Compound	Space group	Functional	CIELAB lightness L*	CIELAB a*	CIE 1976 b* coordinate	Chroma in the CIE L*a*b* colour space
rhombohedral La-Pt-Ag-In compound La₄PtAg₂In	R3̄m	DFT-r2SCAN	79	-6	8	10
Sr2Ni3ZnGe4	P-4m2	DFT-r2SCAN	74	5	12	13
CuSbTe	C2/m	r²SCAN+rVV10	74	-3	-1	3
Ba3Ag2Sn4	C2/m	DFT-r2SCAN	71	1	3	3
orthorhombic KTlAgCl₄ (potassium thallium silver chloride)	Cmcm	r²SCAN+rVV10	26	18	-5	19
Sr2AuSn6	Amm2	DFT-r2SCAN	82	0.00	6	6
monoclinic BiSc₆Te₅ (bismuth scandium telluride)	C2/m	r²SCAN+rVV10	57	2	-9	10
trigonal Hf₄Sn₂CN	P3̄m1	DFT-r2SCAN	75	1	-3	3
orthorhombic W-Ru-Pd compound WRuPd	Cmcm	DFT-r2SCAN	83	0.00	2	2
monoclinic Sr₃Pt₂Ge₄ (strontium platinum germanide)	C2/m	DFT-r2SCAN	73	-5	3	6
tetragonal Pd₅InS (palladium indium sulfide)	P4/mmm	DFT-r2SCAN	80	2	1	2
hexagonal TaNbGaC (tantalum niobium gallium carbide)	P6̄m2	DFT-r2SCAN	74	1	-2	2